Computed values

Si0.62Y0.38O1.81 glass was studied in r²SCAN+rVV10 (remark: a learned potential made the glass), where its harmonic specific heat at 100 K equals 0.226 J/g·K, its harmonic specific heat at 150 K equals 0.345 J/g·K, its harmonic specific heat at 200 K equals 0.440 J/g·K, its harmonic specific heat at 250 K equals 0.516 J/g·K, its harmonic specific heat at 300 K equals 0.576 J/g·K and its harmonic specific heat at 400 K equals 0.665 J/g·K.
Within DFT-r2SCAN, amorphous Co55B22Zr18Sc5 (remark: a learned potential made the glass) is found to have a harmonic specific heat at 500 K of 0.441 J/g·K and a harmonic specific heat at 600 K of 0.448 J/g·K.
B0.7Ca0.3O1.35 glass was studied in r²SCAN+rVV10 (remark: a learned potential made the glass), where its harmonic specific heat at 100 K equals 0.328 J/g·K, its harmonic specific heat at 150 K equals 0.488 J/g·K, its harmonic specific heat at 200 K equals 0.618 J/g·K, its harmonic specific heat at 250 K equals 0.729 J/g·K, its harmonic specific heat at 300 K equals 0.823 J/g·K and its harmonic specific heat at 400 K equals 0.971 J/g·K.
La0.36Si0.34Al0.3OxNy glass (N/(N+O) = 0.15) was studied in r²SCAN+rVV10 (remark: a learned potential made the glass), where its harmonic specific heat at 100 K equals 0.195 J/g·K, its harmonic specific heat at 150 K equals 0.290 J/g·K, its harmonic specific heat at 200 K equals 0.366 J/g·K, its harmonic specific heat at 250 K equals 0.427 J/g·K, its harmonic specific heat at 300 K equals 0.475 J/g·K and its harmonic specific heat at 400 K equals 0.543 J/g·K.
Within r²SCAN+rVV10, amorphous As5Te50Se45 (remark: a learned potential made the glass) is found to have a harmonic specific heat at 100 K of 0.193 J/g·K, a harmonic specific heat at 150 K of 0.216 J/g·K, a harmonic specific heat at 200 K of 0.226 J/g·K, a harmonic specific heat at 250 K of 0.232 J/g·K, a harmonic specific heat at 300 K of 0.235 J/g·K and a harmonic specific heat at 400 K of 0.238 J/g·K.
Within r²SCAN+rVV10, amorphous Ti56Ta37Lu7 oxide (remark: a learned potential made the glass) is found to have a harmonic specific heat at 500 K of 0.492 J/g·K and a harmonic specific heat at 600 K of 0.511 J/g·K.
Ge28Sb17Se55 glass was studied in r²SCAN+rVV10 (remark: a learned potential made the glass), where its harmonic specific heat at 500 K equals 0.291 J/g·K and its harmonic specific heat at 600 K equals 0.292 J/g·K.
B0.37N0.31Si0.17H0.15 glass (2.636 g/cc) was studied in r²SCAN+rVV10 (remark: a learned potential made the glass), where its harmonic specific heat at 500 K equals 1.28 J/g·K and its harmonic specific heat at 600 K equals 1.41 J/g·K.